Crystal & Symmetry & System & Method & Result \\
\hline
IrSrAs₂ & R3̄m & - & DFT-r2SCAN & modulus of the arsenic nuclear quadrupole coupling e²Qq/h 26.1 MHz; max. NQR freq. (As) 13.1 MHz \\
AlSrF₆ & Fm3̄m & on the lattice of CaAlF6 & DFT-PBEsol & lowest ω_opt(Γ) (< 0 if imaginary) -98.08 cm-1 \\
UTl₂Br₆ & P1̄ & - & r²SCAN+rVV10 & volume per atom 34 Å³/atom \\
HfVSi2 & Pbam & (010) surface & DFT-r2SCAN & surface energy per unit area 2.1 J/m2 \\
ordered Sr₀.₂Ca₀.₈Zn & P4/mmm & - & DFT-r2SCAN & unscreened Drude plasma frequency ħω_p 5.53 eV; smallest principal value of unscreened ħω_p 4.92 eV; energy of the lowest-lying plasmon 9.56 eV; −ε′/ε″ (633 nm) 0.27; solar absorptance α_s (opaque) 30 %; VLT (10 nm film) 37 % \\
Sc3MgPt2 & Pmc21 & - & DFT-r2SCAN & main component V_zz of the EFG tensor at Mg -0.30 ×10²¹ V/m²; EFG asymmetry parameter η at the Mg site 0.73; modulus of the magnesium nuclear quadrupole coupling e²Qq/h 1.45 MHz; max. NQR freq. (Mg) 0.402 MHz \\
C6H6NO8PrS & P-1 & at 300 K & r²SCAN+rVV10 & phonon frequency below which 50% of the heat is carried 47 cm-1; phonon frequency below which 90% of the heat is carried 101 cm-1 \\
Ga₂PdIrTi₂ & P6̄m2 & - & DFT-r2SCAN & modulus of the palladium nuclear quadrupole coupling e²Qq/h 160 MHz; max. NQR freq. (Pd) 48.1 MHz \\